Calculated properties

Within r2SCAN shifted to the HSE06 gap, LaC₂AtO₆ (space group #15) is found to have a direct absorption edge (α = 1 μm⁻¹) of 3.95 eV, a calculated offset of the absorption onset above the band gap of 0.06 eV, a direct absorption edge (α = 10 μm⁻¹) of 5.05 eV, a direct absorption coefficient at 589 nm of 0.00 per μm and a η_max of an ideal 0.5 μm thick solar cell (direct transitions only) of 0.1 %.
Sc2NiIrAl4 (space group Amm2) was studied in r2SCAN meta-GGA, where its B0 equals 119 GPa.
A (101̄0)-oriented surface of Ga₂Mn₃Tb₃Si (space group #189) (terminated by half a layer of Tb over Ga, Mn, TbMnSi and Mn) was studied in r2SCAN meta-GGA, where its work function Φ equals 3.53 eV.
Within HSE06 hybrid DFT, PaCoBa₂O₆ (space group #225) is found to have a calculated direct gap Eg^dir of 4.40 eV and a calculated electronic band gap Eg with SOC included of 4.37 eV.
Within r2SCAN meta-GGA, MgCd3Se4 (space group C2/m) (+1% uniaxial strain along [100]) is found to have an E_strained − E_unstrained of 0.551 meV atom⁻¹ and a σ_uniaxial (tensile > 0) of 0.901 GPa.
Within r2SCAN meta-GGA, Pd₇Ba₃B₂ (space group #166) is found to have a boron electric field gradient (Vzz) of -0.39 ×10²¹ V/m², a η of the EFG at B of 0.00, an absolute value of eQV_zz/h at the boron nucleus of 0.383 MHz and a highest zero-field quadrupole resonance frequency of the B nuclei of 0.191 MHz.
Within r2SCAN meta-GGA, ZnMg₃CsP₃ (space group #25) is found to have a cell volume per atom of 24.2 Å^3/atom.
Within r2SCAN meta-GGA, Tb₃SmLi₄Se₈ (space group #166) is found to have a nearest-neighbour Li–Se distance of 2.83 angstrom, a nearest-neighbour Tb–Se distance of 2.87 angstrom and a nearest-neighbour Sm–Se distance of 2.90 angstrom.
Within r2SCAN meta-GGA, Ni₅Mn (space group #65) is found to have a manganese electric field gradient (Vzz) of 0.43 ×10²¹ V/m², a η of the EFG at Mn of 0.10, an absolute value of eQV_zz/h at the manganese nucleus of 3.40 MHz and a highest zero-field quadrupole resonance frequency of the Mn nuclei of 1.02 MHz.
NbSn₂TiS₈ (space group #156) was studied in optB88-vdW, where its cell volume per atom equals 21.6 Å^3/atom.
Within r2SCAN meta-GGA, Al₂La₃Ba (space group #26) is found to have a hyperbolic spectral bandwidth Δ(ħω) of 0.00 eV and a mean imaginary dielectric constant ε₂ due to interband transitions at wavelengths of 800 to 2500 nm of 42.
Within r2SCAN with HSE06 band edges, Sb-site C in GaNi₂Ti₂Sb (space group #122) (in the growth that favours it most) (remark: further charges may be stable) is found to have a defect formation energy at the valence band maximum (q = 0) of 5.03 eV and a defect formation energy at the valence band maximum (q = -1) of 5.19 eV.
Within r2SCAN meta-GGA, the 99Ru Mössbauer spectrum of TiRuRh2 (space group P4/mmm) is found to have a Ru Mössbauer shift δ (w.r.t. Ru metal) of -0.02 mm/s, a nuclear quadrupole coupling constant of ruthenium of -0.03 mm/s, a ruthenium electric field gradient (Vzz) of -0.43 ×10²¹ V/m² and a η of the EFG at Ru of 0.00.
Within DD-RSH-CAM, a N antisite on the Al site in 4H-AlN (site 2a at 0 0 0) (remark: further charges may be stable) is found to have a (-1/-2) thermodynamic transition level above the valence band edge of 4.32 eV and a (-1/-2) thermodynamic transition level below the conduction band edge of 2.01 eV.
BeSrAsH (space group #156) was studied in r2SCAN shifted to the HSE06 gap, where its calculated offset of the absorption onset above the band gap equals 0.89 eV, its direct absorption edge (α = 10 μm⁻¹) equals 3.17 eV, its direct absorption coefficient at 589 nm equals 0.00 per μm and its η_max of an ideal 0.5 μm thick solar cell (direct transitions only) equals 2.6 %.
Within r2SCAN meta-GGA, ZnNi₂B (space group #12) is found to have a G of 75 GPa and a modulus of elasticity of 199 GPa.
YRh2Ge2 (space group P4/nmm) was studied in r2SCAN meta-GGA, where its 4d-projected local density of states at the Fermi level per eV per yttrium atom equals 0.75, its 4d-projected local density of states at the Fermi level per eV per rhodium atom equals 0.44, its 4s-projected local density of states at the Fermi level per eV per germanium atom equals 0.048 and its 4p-projected local density of states at the Fermi level per eV per germanium atom equals 0.37.
PdV₂ (space group #129) (at 2 GPa) was studied in DFT (PBEsol), where its lowest zone-center optical phonon frequency (negative if imaginary) equals 90.62 cm-1.
Within DFT (PBEsol), CoHfAs (space group #62) is found to have an E_form of -0.89 eV per atom.
Within r2SCAN+rVV10, Ga₂PbO₄ (space group #40) is found to have a lattice thermal conductivity κa at room temperature from r2SCAN BTE calculations of 1.35 W/(m K), a κph(300 K) parallel to b from the Peierls–Boltzmann equation at the r²SCAN level of 1.49 W/(m K), a lattice thermal conductivity along the c axis at room temperature (BTE, r2SCAN) of 1.49 W/(m K), a cutoff MFP giving half of the total lattice thermal conductivity at room temperature by the BTE with the r2SCAN meta-GGA of 9.3 nm, an average lattice thermal conductivity κL at room temperature without isotope scattering (Boltzmann transport equation, r2SCAN) of 1.45 W/(m K) and a r2SCAN BTE 4ph share of heat-carrying phonon scattering at room temperature of 25.8 %.
tetragonal BaNb₄O₆(100) deposited on orthorhombic BiInO₃(110) was studied in r2SCAN+rVV10, where its shortest interatomic distance across the interface equals 1.82 angstrom and its interface dipole (ID) equals -0.57 eV.
C₃₂H₂₀Br₄N₆NiS₄ (space group #2) was studied in r2SCAN+rVV10, where its hull distance equals 355 meV atom⁻¹, its E_coh per atom equals 5.07 eV per atom and its mass density equals 2.00 g/cc.
ordered Ge₀.₂₅Si₀.₇₅C (space group #31) (temperature: 300, grain: 20) was studied in r2SCAN meta-GGA, where its lattice thermal conductivity along the c axis at room temperature (BTE, r2SCAN) equals 207.91 W/(m K).
Sr3ZnCoO6 (space group C2/c) (at 600 K) was studied in r2SCAN+U, where its upper cut-off frequency enclosing 50% of the integrated spectral thermal conductivity κ(ω) equals 65 cm-1 and its upper cut-off frequency enclosing 90% of the integrated spectral thermal conductivity κ(ω) equals 217 cm-1.
Within r2SCAN + SOC, TaAs (space group #109) (remark: The undoped crystal's own electrons and holes change the coefficient by 10 μV/K or more up to 10²⁰ per cm³ at 300 K, up to 10²⁰ at 600 K and up to 10²¹ at 900 K, and the second set's often at heavier doping and lower temperature too. Those values, of which some even have their sign reversed, hang on the overlap, and on giving electrons and holes the same relaxation time. r2SCAN can close a real gap. HSE06 gives these bands no gap) is found to have an intrinsic Seebeck coefficient at room temperature of 5 μV K⁻¹, an intrinsic Seebeck coefficient at 600 K of -17 μV K⁻¹ and an intrinsic Seebeck coefficient at 900 K of -22 μV K⁻¹.
Within AM05, Si-site Ge in CuYSi (space group #194) (1 in 8) is found to have a density of states N(E) averaged over approximately EF ± 0.4 eV of 0.471 states/eV per atom.
PuRhAgO₆ (space group #15) was studied in r2SCAN meta-GGA, where its μ0M equals 0.13 T and its P(EF) equals 24 %.
GaIrRhY₂ (space group #44) was studied in r2SCAN meta-GGA (remark: metallic, and in good metals electrons carry most of the heat), where its bulk modulus divided by modulus of rigidity equals 3.17, its longitudinal acoustic velocity equals 4.40 km s⁻¹, its shear wave velocity equals 2.07 km s⁻¹, its mean acoustic wave velocity equals 2.33 km s⁻¹, its Debye temperature (ΘD) equals 256 K and its theoretical minimum κL equals 0.64 W/(m K).
Zr-site Nb in non-crystalline O₀.₆₃₆₄Zr₀.₁₈₁₈Al₀.₁₈₁₈ (mean over sites) was studied in HSE06 hybrid DFT (remark: this method missed its lab check; a learned potential made the glass; only 3 of 6 sites gave a value), where its ε_vert(0→-1) − E_VBM equals 5.37 eV and its vertical CTL (0 → -1) depth from the CBM equals -0.02 eV.
GaRh₆Mg₅ (space group #71) was studied in r2SCAN meta-GGA, where its B0 equals 139 GPa.
CoFeF5 (space group Immm) was studied in r2SCAN+U shifted to the HSE06 gap, where its static index of refraction (electronic only) equals 1.57, its optical dielectric constant equals 2.46, its n at 589 nm equals 1.59, its long-wavelength Δn equals 0.055, its Δn at 589 nm equals 0.065 and its Abbe number equals 31.
A pair made of O-site S and Ga-site Sn in beta-Ga₂O₃ was studied in HSE06 hybrid DFT (remark: S_O–Sn_Ga(+5) may not be converged), where its metastable (+5/+4) thermodynamic transition level above the valence band edge equals 1.55 eV and its metastable (+5/+4) thermodynamic transition level below the conduction band edge equals 2.64 eV.